First-principles data

LaMgInTe$_4$ (#82) by DD-r2SCANH with spin-orbit coupling -> excess of the smallest direct bandgap over the fundamental bandgap at the DD-r2SCANH level 0.04 eV
Mg$_3$SeS$_2$ (#9) by DD-r2SCANH with spin-orbit coupling -> excess of the smallest direct bandgap over the fundamental bandgap at the DD-r2SCANH level 0.00 eV
InGaSe$_3$ (#9) by DD-r2SCANH with spin-orbit coupling -> excess of the smallest direct bandgap over the fundamental bandgap at the DD-r2SCANH level 0.00 eV
Mg6Ge2Si (Immm) by DD-r2SCANH with spin-orbit coupling -> excess of the smallest direct bandgap over the fundamental bandgap at the DD-r2SCANH level 0.31 eV
Sr$_2$OI$_2$ (#72) by DD-r2SCANH with spin-orbit coupling -> excess of the smallest direct bandgap over the fundamental bandgap at the DD-r2SCANH level 0.22 eV
Be5Al13C4N11 (P3m1) by DD-r2SCANH -> excess of the smallest direct bandgap over the fundamental bandgap at the DD-r2SCANH level 0.89 eV
Sr2P7Br (P213) by DD-r2SCANH with spin-orbit coupling -> excess of the smallest direct bandgap over the fundamental bandgap at the DD-r2SCANH level 0.03 eV
LiSmTe$_2$ (#166) by DD-r2SCANH (remark: 4f levels left out) -> excess of the smallest direct bandgap over the fundamental bandgap at the DD-r2SCANH level 1.21 eV